Bi₄TeY₅ (I4/m, tetragonal) | r2SCAN+rVV10 | density of states at the Fermi level: 0.23 per eV per atom
Na5InO4 (Pbca) | DFT-r2SCAN | closest In–O contact distance: 2.07 Å | closest Na–O contact distance: 2.28 Å
LaPdZn₄ (F4̄3m, cubic) | DFT-PBEsol | lowest q = 0 optical phonon frequency ν_opt (minus sign if imaginary): 26.65 cm-1
chalcopyrite ZnGeAs2 (I-42d), Al on Zn's site | DFT-HSE06 (remark: further charges may be stable) | ε(0/+1) − Ev: 1.03 eV | Ec − ε(0/+1): 0.00 eV
Au₂BiTe (R3̄m, rhombohedral) | r2SCAN+rVV10 | plasma energy: 7.45 eV | rms band velocity at the Fermi level: 10.4 ×10⁵ m/s | resistivity–mean free path product (ρλ): 9.82 ×10⁻¹⁶ Ω m² | minimum plasma frequency: 7.34 eV | maximum Drude plasma frequency: 7.50 eV | ρλ along the most favorable axis: 9.75 ×10⁻¹⁶ Ω m²
CGe₂ (I4̄m2, tetragonal), using the Si₂C cell parameters | vdW-DF-cx | average DOS within approximately ±0.2 eV of the Fermi level: 0.169 states/eV per atom
PtScZn (Cmcm, orthorhombic), zinc 2p core state, reference: zinc, in space group 194 | DFT-r2SCAN | binding energy with respect to EF: 1021.38 eV | core-electron binding energy shift (ΔCEBE): -0.42 eV | initial-state BE shift: -0.40 eV | core-hole screening contribution to the binding energy shift: -0.02 eV
chalcopyrite copper indium telluride, substitutional thulium on the indium site, optimal growth conditions for forming the defect | r2SCAN+rVV10 with HSE06 band edges | ΔHf (EF = E_VBM + Eg/2): 1.18 eV